Calculated properties

When Hf4C2S (#166) is calculated with r2SCAN, the hydrostatic bulk modulus is 165 GPa.

When Na3GaAs2 (Ibam) is calculated with r²SCAN+rVV10, the hydrostatic bulk modulus is 15.3 GPa.

When GaTiVO6 (#102) is calculated with r2SCAN, the hydrostatic bulk modulus is 210 GPa.

We ran r²SCAN+rVV10 on Y6Te3Se2 (#166) and found that its hydrostatic bulk modulus is 67.5 GPa.